First-principles data

Within r2SCAN + spin-orbit coupling, PtSnS (#29) (remark: The undoped crystal's own electrons and holes change the coefficient by 10 μV/K or more up to 10¹⁹ per cm³ at 900 K, and the second set's often at heavier doping and lower temperature too. Those values hang on the gap, and on giving electrons and holes the same relaxation time. r2SCAN usually makes a gap too narrow. HSE06 gives these bands a gap of 1.03 eV) is found to have a undoped Seebeck coefficient (a, 600 K) of -420 μV/K, a undoped Seebeck coefficient (a, 900 K) of -271 μV/K, a undoped Seebeck coefficient (b, 600 K) of 66 μV/K, a undoped Seebeck coefficient (b, 900 K) of 53 μV/K, a undoped Seebeck coefficient (c, 600 K) of -420 μV/K and a undoped Seebeck coefficient (c, 900 K) of -275 μV/K.
Sr3Al2Ge4 (C2/m) was studied in r2SCAN + spin-orbit coupling (remark: The undoped crystal's own electrons and holes change the coefficient by 10 μV/K or more up to 10¹⁹ per cm³ at 300 K, up to 10²⁰ at 600 K and up to 10²⁰ at 900 K, and the second set's often at heavier doping and lower temperature too. Those values, of which some even have their sign reversed, hang on the overlap, and on giving electrons and holes the same relaxation time. r2SCAN can close a real gap. HSE06 gives these bands no gap), where its undoped Seebeck coefficient (best conducting, 300 K) equals 1 μV/K, its undoped Seebeck coefficient (best conducting, 600 K) equals -42 μV/K, its undoped Seebeck coefficient (best conducting, 900 K) equals -74 μV/K, its undoped Seebeck coefficient (second, 300 K) equals 28 μV/K, its undoped Seebeck coefficient (second, 600 K) equals 64 μV/K and its undoped Seebeck coefficient (second, 900 K) equals 79 μV/K.
BaAg2SnSe3S (#1) was studied in HSE06 + spin-orbit coupling, where its undoped Seebeck coefficient (600 K) equals -126 μV/K and its undoped Seebeck coefficient (900 K) equals -52 μV/K.
ZrPtSi (#62) was studied in HSE06 + spin-orbit coupling, where its undoped Seebeck coefficient (300 K) equals -20 μV/K, its undoped Seebeck coefficient (600 K) equals -19 μV/K and its undoped Seebeck coefficient (900 K) equals -21 μV/K.
In2SiS3 (#2) was studied in r2SCAN + spin-orbit coupling, where its undoped Seebeck coefficient (best conducting, 900 K) equals -211 μV/K, its undoped Seebeck coefficient (second, 900 K) equals 106 μV/K and its undoped Seebeck coefficient (third, 900 K) equals -289 μV/K.
Within HSE06 + spin-orbit coupling, TaRuAs (F-43m) is found to have a undoped Seebeck coefficient (900 K) of -234 μV/K.
Within HSE06 + spin-orbit coupling, CuGePS (R3m) is found to have a undoped Seebeck coefficient (300 K) of -361 μV/K, a undoped Seebeck coefficient (600 K) of -219 μV/K and a undoped Seebeck coefficient (900 K) of -177 μV/K.
Within r2SCAN + spin-orbit coupling, IrSbP (#14) (remark: The undoped crystal's own electrons and holes change the coefficient by 10 μV/K or more up to 10¹⁸ per cm³ at 900 K, and the second set's often at heavier doping and lower temperature too. Those values hang on the gap, and on giving electrons and holes the same relaxation time. r2SCAN usually makes a gap too narrow. HSE06 gives these bands a gap of 1.39 eV) is found to have a undoped Seebeck coefficient (best conducting, 600 K) of 598 μV/K, a undoped Seebeck coefficient (best conducting, 900 K) of 401 μV/K, a undoped Seebeck coefficient (second, 600 K) of 409 μV/K, a undoped Seebeck coefficient (second, 900 K) of 249 μV/K, a undoped Seebeck coefficient (third, 600 K) of 185 μV/K and a undoped Seebeck coefficient (third, 900 K) of 91 μV/K.